single-layer WS$_2$ contacted by WSi$_2$(110) by r2SCAN+rVV10 with HSE06 band edges (remark: this method failed a lab check: a barrier's change between two contacts, against spectra) => Schottky barrier Φ$_n$ 0.525 eV, Schottky barrier Φ$_p$ 1.541 eV
Fe$_3$Ni$_6$Ir intermetallic (P2$_1$/m, no. 11) by r2SCAN => abs(m$_{spin}$) on Fe (SOC) 3.09 μ_B, abs(m$_{spin}$) on Ni (SOC) 0.83 μ_B, abs(m$_{spin}$) on Ir (SOC) 0.62 μ_B, net spin moment with SOC 14.11 μB per formula unit